{"compound": "LiNa2S4Ta", "space_group": "P-42m", "method": "TM", "formation energy [eV per atom]": -1.1}
{"compound": "Ag2Ca4GaZn", "space_group": "R-3m", "method": "r2SCAN", "avg. Bader charge (Ca) [e]": 1.32, "avg. Bader charge (Ag) [e]": -1.33, "avg. Bader charge (Zn) [e]": -1.09, "avg. Bader charge (Ga) [e]": -1.53}
{"compound": "CMn2Ti", "space_group": "P4/nmm", "method": "r2SCAN", "incompressibility [GPa]": 129}
{"compound": "Ni4Sb4Sr3", "space_group": "I-43m", "method": "r2SCAN", "DOS at the Fermi level [per eV per atom]": 0.58}
{"compound": "R-3c TeO3(01-12) on P2/c ScTaO4(010)", "method": "r²SCAN+rVV10", "interface separation energy [J/m2]": 1.91, "shortest film–substrate distance [Å]": 1.94, "interface dipole [eV]": 2.03}
{"compound": "alpha-BeO4S", "system": "free carriers (electrons)", "method": "r²SCAN with spin–orbit coupling", "largest ratio of power factor to scattering time at 300 K [×10¹⁰ W/(m K² s)]": 3.2, "largest ratio of power factor to scattering time at 600 K [×10¹⁰ W/(m K² s)]": 8.9, "largest ratio of power factor to scattering time at 900 K [×10¹⁰ W/(m K² s)]": 16}
{"compound": "ordered Al0.5Ga0.5N", "space_group": "P3m1", "system": "(3,3) superlattice", "method": "HSE06", "Debye temperature from elastic constants [K]": 760.9}
{"compound": "Zn2CrF6", "space_group": "P21/c", "method": "HSE06", "max. abs. magnetic moment per Cr atom (within atomic spheres) [Bohr magnetons]": 3.14}